Simulation summary

Cs2Ce2HfSe6 (C2/m) was studied in r2SCAN+rVV10, where its electrons per atom (filled shells, Se 4p) equals 4.7 and its band centre from the valence band top (filled shells, Se 4p) equals -2.85 eV.